Compound & Symmetry & Theory & Result \\
\hline
LiZrIrSn & F-43m & TM & unit cell volume 264.9 Å³; number of formula units Z 4; volume per atom 16.56 Å³ \\
orthorhombic BiIn$_3$Cu$_4$ & Pmm2 & DFT (PBEsol) & unit-cell volume (8 atoms) 150.2 Å³ \\
tetragonal Ni$_2$Co$_5$Fe$_9$ & P4/mmm & MEAM (force field) & unit-cell volume (Z = 1) 185.6 Å³ \\
CuIn4 & I4/mmm & DFT (r2SCAN) & unit cell volume (10 atoms) 237.5 Å³ \\